Calculated properties

[r2SCAN+rVV10] YAu3O6 in C2/c: volume = 13.3 Å³/atom
[r2SCAN] hexagonal IrRu3Sc2 in No. 194: plasma frequency = 3.86 eV, rms Fermi velocity = 3.40 ×10⁵ m/s, resistivity times mean free path = 12.1 ×10⁻¹⁶ Ω m², lowest plasma frequency = 3.52 eV, highest plasma frequency = 4.45 eV, resistivity times mean free path along best axis = 8.21 ×10⁻¹⁶ Ω m²
[PBEsol] tetragonal RuRh5 in No. 123: theoretical band gap = 0.00 eV
[r2SCAN] tetragonal SnCoYLa2 in No. 123, 119Sn Mössbauer effect: isomer shift against CaSnO3 or SnO2 (Sn) = 1.78 mm/s, quadrupole splitting (Sn) = -0.08 mm/s, field gradient Vzz (Sn) = 0.96 ×10²¹ V/m², field gradient's asymmetry (Sn) = 0.00